Calculated properties

HSE06 predicts that KNaLiNiO2 (I-4m2, tetragonal) (remark: another spin order may be lower) has a total spin moment of 1.00 μB/formula unit.